MgO in P63/mmc (at 600 K) was studied in r2SCAN meta-GGA, where its κ_L along a equals 12 W/mK, its b-axis lattice thermal conductivity equals 12 W/mK and its κ_ph ∥ c equals 8.3 W/mK.
Within r2SCAN meta-GGA, BaRuIrO6 in P312 (at 300 K) is found to have a lattice contribution to the thermal conductivity of 5.3 W/mK, a κ_L (isotopically pure) of 5.3 W/mK, a κ_lat (grain size 100 nm) of 4.2 W/mK, a lattice thermal diffusivity α_L of 2.5 mm²/s, a volumetric heat capacity at constant volume of 2.12 MJ/(m³ K) and a heat-capacity-weighted relative anharmonic linewidth (% of phonon frequency) of 1.4.
BaZn₂As₂ in No. 70 (T/K = 300) was studied in r²SCAN+rVV10, where its lattice contribution to the thermal conductivity equals 1.9 W/mK, its κ_L (isotopically pure) equals 1.9 W/mK, its κ_lat (grain size 100 nm) equals 1.4 W/mK, its lattice thermal diffusivity α_L equals 1.1 mm²/s, its volumetric heat capacity at constant volume equals 1.67 MJ/(m³ K) and its heat-capacity-weighted relative anharmonic linewidth (% of phonon frequency) equals 3.3.
Within r2SCAN meta-GGA, double perovskite Ba₂ErRuO₆ (T/K = 300) is found to have a lattice contribution to the thermal conductivity of 7.3 W/mK, a κ_L (isotopically pure) of 7.4 W/mK, a κ_lat (grain size 100 nm) of 5.2 W/mK, a lattice thermal diffusivity α_L of 3.1 mm²/s, a volumetric heat capacity at constant volume of 2.38 MJ/(m³ K) and a heat-capacity-weighted relative anharmonic linewidth (% of phonon frequency) of 1.6.
monoclinic CeNbO₄ (T/K = 300) was studied in r²SCAN+U, where its lattice contribution to the thermal conductivity equals 3.1 W/mK, its κ_L (isotopically pure) equals 3.1 W/mK, its κ_lat (grain size 100 nm) equals 2.5 W/mK, its lattice thermal diffusivity α_L equals 1.3 mm²/s, its volumetric heat capacity at constant volume equals 2.37 MJ/(m³ K) and its heat-capacity-weighted relative anharmonic linewidth (% of phonon frequency) equals 3.4.
Rb₂Cd(SeO₃)₂ in No. 166 (T/K = 300) was studied in r2SCAN meta-GGA, where its κ_L along a equals 1.6 W/mK, its b-axis lattice thermal conductivity equals 1.6 W/mK and its κ_ph ∥ c equals 0.97 W/mK.
MgNiP2O7 in P-1 (at 600 K) was studied in r²SCAN+U, where its κ_L along a equals 2.7 W/mK, its b-axis lattice thermal conductivity equals 3.3 W/mK and its κ_ph ∥ c equals 3.2 W/mK.
Within r2SCAN meta-GGA, ordered Ba₀.₂₅Sr₂.₇₅AlO₄F in No. 89 (T/K = 300) is found to have a κ_L along a of 1.7 W/mK, a b-axis lattice thermal conductivity of 1.7 W/mK and a κ_ph ∥ c of 1.4 W/mK.
NaBaAlS₃ in No. 62 (T/K = 300) was studied in r2SCAN meta-GGA, where its lattice contribution to the thermal conductivity equals 0.63 W/mK, its κ_L (isotopically pure) equals 0.63 W/mK, its κ_lat (grain size 100 nm) equals 0.58 W/mK, its lattice thermal diffusivity α_L equals 0.42 mm²/s, its volumetric heat capacity at constant volume equals 1.49 MJ/(m³ K) and its heat-capacity-weighted relative anharmonic linewidth (% of phonon frequency) equals 6.2.
CdAs2 in I4122 (at 300 K) was studied in r²SCAN+rVV10, where its lattice contribution to the thermal conductivity equals 3.6 W/mK, its κ_L (isotopically pure) equals 3.7 W/mK, its κ_lat (grain size 100 nm) equals 2.2 W/mK, its lattice thermal diffusivity α_L equals 2.3 mm²/s, its volumetric heat capacity at constant volume equals 1.58 MJ/(m³ K) and its heat-capacity-weighted relative anharmonic linewidth (% of phonon frequency) equals 1.8.
Ba₂BeP₂ in No. 72 (T/K = 300) was studied in r²SCAN+rVV10, where its κ_L along a equals 2.9 W/mK, its b-axis lattice thermal conductivity equals 2.3 W/mK and its κ_ph ∥ c equals 4.3 W/mK.
Ca₁₁(CN₂)₂N₆ in No. 136 (T/K = 300) was studied in r2SCAN meta-GGA, where its κ_ph ∥ c equals 3.4 W/mK.
BiMnSe2I in C2/m (at 300 K) was studied in r²SCAN+rVV10, where its κ_L along a equals 0.77 W/mK, its b-axis lattice thermal conductivity equals 1.4 W/mK and its κ_ph ∥ c equals 0.76 W/mK.
Be2SnSiP4 in I-4 (at 600 K) was studied in r2SCAN meta-GGA, where its lattice contribution to the thermal conductivity equals 18 W/mK, its κ_L (isotopically pure) equals 19 W/mK, its κ_lat (grain size 100 nm) equals 7.5 W/mK, its lattice thermal diffusivity α_L equals 8.6 mm²/s, its volumetric heat capacity at constant volume equals 2.13 MJ/(m³ K) and its heat-capacity-weighted relative anharmonic linewidth (% of phonon frequency) equals 0.91.
Within r2SCAN meta-GGA, CuAl₂O₄ in No. 8 (T/K = 300) is found to have a κ_L along a of 4.3 W/mK, a b-axis lattice thermal conductivity of 4.2 W/mK and a κ_ph ∥ c of 3.9 W/mK.
CuAlSnS₄ in No. 74 (T/K = 600) was studied in r2SCAN meta-GGA, where its κ_L along a equals 3.1 W/mK, its b-axis lattice thermal conductivity equals 3.1 W/mK and its κ_ph ∥ c equals 2.8 W/mK.
Zr3Si in P42/n (at 600 K) was studied in r2SCAN meta-GGA (remark: metallic, and in good metals electrons carry most of the heat; the lattice part leaves out scattering by electrons, so may be too high), where its lattice contribution to the thermal conductivity equals 2.8 W/mK, its κ_L (isotopically pure) equals 2.9 W/mK, its κ_lat (grain size 100 nm) equals 2.1 W/mK, its lattice thermal diffusivity α_L equals 1.4 mm²/s, its volumetric heat capacity at constant volume equals 1.96 MJ/(m³ K) and its heat-capacity-weighted relative anharmonic linewidth (% of phonon frequency) equals 1.5.
Cu₉SbAs₂S₁₂ in No. 121 (T/K = 300) was studied in r2SCAN meta-GGA, where its lattice contribution to the thermal conductivity equals 4.7 W/mK, its κ_L (isotopically pure) equals 4.7 W/mK, its κ_lat (grain size 100 nm) equals 2.6 W/mK, its lattice thermal diffusivity α_L equals 2.3 mm²/s, its volumetric heat capacity at constant volume equals 2.05 MJ/(m³ K) and its heat-capacity-weighted relative anharmonic linewidth (% of phonon frequency) equals 3.1.
willemite-type Zn₂GeO₄ (T/K = 600) was studied in r2SCAN meta-GGA, where its lattice contribution to the thermal conductivity equals 2.5 W/mK, its κ_L (isotopically pure) equals 2.5 W/mK, its κ_lat (grain size 100 nm) equals 2.1 W/mK, its lattice thermal diffusivity α_L equals 0.87 mm²/s, its volumetric heat capacity at constant volume equals 2.86 MJ/(m³ K) and its heat-capacity-weighted relative anharmonic linewidth (% of phonon frequency) equals 4.2.
ordered Na₁.₅Li₀.₅PbO₃ in No. 12 (T/K = 300) was studied in r2SCAN meta-GGA, where its κ_L along a equals 2.6 W/mK, its b-axis lattice thermal conductivity equals 2.5 W/mK and its κ_ph ∥ c equals 2.1 W/mK.
Ta2Se in P4/nmm (at 600 K) was studied in r²SCAN+rVV10 (remark: metallic, and in good metals electrons carry most of the heat; by r2SCAN, their part is 5.2 W/(m K) at 300 K; the lattice part leaves out scattering by electrons, so may be too high), where its κ_L along a equals 8.0 W/mK, its b-axis lattice thermal conductivity equals 8.0 W/mK and its κ_ph ∥ c equals 0.82 W/mK.
Ca₂RuSbO₆ in No. 14 (T/K = 300) was studied in r2SCAN meta-GGA, where its κ_L along a equals 6.5 W/mK, its b-axis lattice thermal conductivity equals 6.7 W/mK and its κ_ph ∥ c equals 6.1 W/mK.
Cd2OTe in I-42d (at 300 K) was studied in r2SCAN meta-GGA, where its lattice contribution to the thermal conductivity equals 2.4 W/mK, its κ_L (isotopically pure) equals 2.4 W/mK, its κ_lat (grain size 100 nm) equals 1.5 W/mK, its lattice thermal diffusivity α_L equals 1.5 mm²/s, its volumetric heat capacity at constant volume equals 1.61 MJ/(m³ K) and its heat-capacity-weighted relative anharmonic linewidth (% of phonon frequency) equals 2.1.
MgMn₂O₄ in No. 74 (T/K = 300) was studied in r²SCAN+U, where its κ_L along a equals 21 W/mK, its b-axis lattice thermal conductivity equals 16 W/mK and its κ_ph ∥ c equals 17 W/mK.